At the HSE06+SOC level, LiBiPd2O4 (space group P4/nmm) shows an intrinsic electron or hole concentration at 900 K of 2.9e+15 cm⁻³.

At the HSE06+SOC level, Bi3AsTe3 (space group P2_1/m) shows an intrinsic electron or hole concentration at 300 K of 3.2e+19 cm⁻³, an intrinsic electron or hole concentration at 600 K of 8.9e+19 cm⁻³ and an intrinsic electron or hole concentration at 900 K of 1.8e+20 cm⁻³.

At the HSE06+SOC level, ordered BeSn0.5Si0.5As2 (space group I-4) shows an intrinsic electron or hole concentration at 600 K of 1.5e+14 cm⁻³ and an intrinsic electron or hole concentration at 900 K of 1.8e+16 cm⁻³.

At the HSE06+SOC level, Cs2PtI6 (space group Fm-3m) shows an intrinsic electron or hole concentration at 600 K of 5.6e+15 cm⁻³ and an intrinsic electron or hole concentration at 900 K of 3.3e+17 cm⁻³.

According to r2SCAN+SOC, TlC3H2S (space group P-1) has an intrinsic electron or hole concentration at 900 K of 7.4e+15 cm⁻³.

At the r2SCAN+SOC level, Co2PdNb4Se12 (space group C2/m) (remark: The undoped crystal's own electrons and holes change the coefficient by 10 μV/K or more up to 10²⁰ per cm³ at 300 K, up to 10²¹ at 600 K and up to 10²¹ at 900 K, and the second set's often at heavier doping and lower temperature too. Those values, of which some even have their sign reversed, hang on the overlap, and on giving electrons and holes the same relaxation time. r2SCAN can close a real gap) shows an intrinsic electron or hole concentration at 300 K of 9.4e+19 cm⁻³, an intrinsic electron or hole concentration at 600 K of 1.9e+20 cm⁻³ and an intrinsic electron or hole concentration at 900 K of 2.9e+20 cm⁻³.

According to r2SCAN+SOC, PaOBr3 (space group C2/m) has an intrinsic electron or hole concentration at 900 K of 1.7e+16 cm⁻³.

According to r2SCAN+SOC, Ba2Cu2ThS5 (space group C2/m) (remark: The undoped crystal's own electrons and holes change the coefficient by 10 μV/K or more up to 10¹⁸ per cm³ at 900 K, and the second set's often at heavier doping and lower temperature too. Those values hang on the gap, and on giving electrons and holes the same relaxation time. r2SCAN usually makes a gap too narrow) has an intrinsic electron or hole concentration at 600 K of 2.7e+15 cm⁻³ and an intrinsic electron or hole concentration at 900 K of 1.9e+17 cm⁻³.